Simulation summary

Calculations on cubic boron nitride (BN) (space group F-43m) (carriers: electrons, per-atom: 0.1) with r2SCAN yield a r2SCAN superconducting transition temperature at a doping of 0.1 electrons per atom of 27 K, a superconducting Tc from an anisotropic r2SCAN calculation with 0.1 extra electrons/atom of 27.1 K, an electron-phonon coupling strength calculated with r2SCAN for 0.1 added electrons per atom of 0.65 and an α²F-weighted log-average phonon energy from r2SCAN with 0.1 excess electrons per atom of 83.2 meV.